tetragonal SrLa₂Te₄ (space group I4̄2d), temperature: 300 K / r²SCAN+rVV10 / lattice component of thermal conductivity (κl) 1.3 W/m·K / lattice contribution to thermal conductivity in the isotopically pure limit 1.3 W/m·K / lattice thermal conductivity at a grain size of 100 nm 1.1 W/m·K / lattice thermal diffusivity (D_lat) 1.1 mm²/s / volumetric heat capacity at constant volume 1.23 MJ/(m³ K) / heat-capacity-weighted relative anharmonic linewidth (% of phonon frequency) 1.5
tetragonal Ir₅Pt(110) surface (space group P4/mmm), 5.8 Å slab / DFT (PBEsol) / surface energy σ 3.1 J/m2
C3H10Cl5Hg2N (space group P-1) / r²SCAN+rVV10 / electron effective mass at 21° from [111] 0.82 m₀ / electron effective mass at 15° from [101̄] 0.91 m₀ / electron effective mass at 8° from [11̄1] 0.97 m₀
MgSiO3 (space group Pbca), F on O's site, site 8c at 0.19 0.57 0.98, in the growth that favours it most / r²SCAN with HSE06 band edges / formation energy with the Fermi level at midgap 0.54 eV